| Formula | Symmetry | Theory | Remark | Result |
|---|---|---|---|---|
| Rb2ZnSiS4 | I-42m | r²SCAN+rVV10 | - | total magnetic moment 0.00 μB/formula unit |
| Fe3Co4Pt5 | Pmmm, orthorhombic | DFT (LDA) | another spin order may be lower | total spin moment per formula unit 17.37 μB |
| LaNi2B2N | I4/mmm, tetragonal | DFT (r2SCAN) | - | total magnetic moment 0.00 μB/formula unit |
| Hg3O2Cl2 | P2_1/c, monoclinic | r²SCAN+rVV10 | - | magnetic moment 0.00 μB/formula unit |
| KNiCl3 (potassium nickel trichloride) | P6_3/mmc, hexagonal | r²SCAN+U | - | magnetic moment 0.00 μB/formula unit |
| Ag2GeTe2Se | Imm2, orthorhombic | r²SCAN+rVV10 | - | magnetic moment per formula unit 0.00 μB |
| Mn2HF3 | P2/m, monoclinic | r²SCAN+U | - | total magnetic moment per formula unit 0.00 μ_B |
| Ra2SrTeO6 | Fm-3m, cubic | DFT (r2SCAN) | - | total spin moment 0.00 μB/formula unit |